{"formula": "ThCoGa4", "sg": "Cmcm, orthorhombic", "xc": "r²SCAN", "compression modulus [GPa]": 109}
{"formula": "Ti2ZrZn3", "sg": "P4/mmm, tetragonal", "xc": "GGA-PBEsol", "compression modulus [GPa]": 123}
{"formula": "Rh3Te2", "sg": "Cmcm, orthorhombic", "xc": "r²SCAN", "compression modulus [GPa]": 162}
{"formula": "Cd4HgSTe4", "sg": "R3m", "xc": "Stillinger-Weber (force field)", "compression modulus [GPa]": 46}
{"formula": "VSnSe2Te2", "sg": "P2/m", "xc": "rVV10", "remark": "not the ground state", "compression modulus [GPa]": 36}
{"formula": "CaIrSn2", "sg": "Cmcm, orthorhombic", "xc": "r²SCAN", "compression modulus [GPa]": 85}
{"formula": "C7H13ClOPdS", "sg": "P-1, triclinic", "xc": "r²SCAN+rVV10", "compression modulus [GPa]": 14}
{"formula": "TaSe3", "sg": "P21/m", "xc": "r²SCAN+rVV10", "compression modulus [GPa]": 49}